- Sn7Zn16TiSi8P32 in P-4, tetragonal: r2SCANh formation enthalpy -0.36 eV/atom
- Zn2AuTi in F-43m, cubic, 197Au Mössbauer resonance: r2SCAN Au quadrupole splitting 0.00 mm/s
- Fe3PtP8 in P2/m: r2SCAN Fe 3d electron count per atom (filled states) 7.0, DOS-weighted average of E − EF over occupied Fe 3d states -2.16 eV, Pt 5d electron count per atom (filled states) 8.6, DOS-weighted average of E − EF over occupied Pt 5d states -5.03 eV, P 3p electron count per atom (filled states) 3.4, DOS-weighted average of E − EF over occupied P 3p states -4.42 eV
- CuRh2Sc3 in P4/mmm, tetragonal: r2SCAN imaginary part of the interband dielectric function at 0.5 eV 73, imaginary part of the interband dielectric function at 0.75 eV 28, imaginary part of the interband dielectric function at 1 eV 28, imaginary part of the interband dielectric function at 1.25 eV 23, imaginary part of the interband dielectric function at 1.5 eV 18, imaginary part of the interband dielectric function at 2 eV 8.7